Calculations on Ni3O4Sr (Cmmm) with PBEsol+U (remark: another spin order may be lower) yield a net moment per formula unit of 2.0 μB.
With r2SCAN+rVV10, we obtain for barium zirconium borate (R-3c) a net moment per formula unit of 0.00 μB.
With r2SCAN+rVV10, we obtain for C12H16N3O2 (C2/c) a net moment per formula unit of 1.00 μB.
Calculations on FeF2 (I4/mmm) with HSE06 hybrid DFT yield a net moment per formula unit of 0.00 μB.
With GGA-PBEsol, we obtain for Cr2HfN4Ti (P2/m) (remark: doubtful; another spin order may be lower) a net moment per formula unit of 4.14 μB.
With r2SCAN meta-GGA, we obtain for H4K2Pt (P4/mmm) a net moment per formula unit of 0.00 μB.
With r2SCAN meta-GGA, we obtain for La2Pd4GaGe3 (P-4m2) a net moment per formula unit of 0.00 μB.
Calculations on LiTl2NiF6 (Fm-3m) with PBE+U yield a net moment per formula unit of 0.00 μB.
With r2SCAN+rVV10, we obtain for BeP2Si (I-42d) a net moment per formula unit of 0.00 μB.
Calculations on AlBO5Ti (P-1) with r2SCAN+U yield a net moment per formula unit of 0.00 μB.
With r2SCAN meta-GGA, we obtain for SrBeSiO4 (P63) a net moment per formula unit of 0.00 μB.
With r2SCAN+rVV10, we obtain for GaInSb2 (Pmc21) a net moment per formula unit of 0.00 μB.
With HSE06+D3, we obtain for thulium gallium garnet (Ga5O12Tm3) (remark: 4f moments left out) a net moment per formula unit of 0.00 μB.
Calculations on Cr3CuIr2Zr6 (Cmmm) with TM (remark: another spin order may be lower) yield a net moment per formula unit of 3.54 μB.
With r2SCAN+rVV10, we obtain for LiCr(PO4)F (P-1) (remark: the magnetic order is undecided) a net moment per formula unit of 3.00 μB.
Calculations on spinel Co2TiO4 (Fd-3m) with r2SCAN+U yield a net moment per formula unit of 6.00 μB.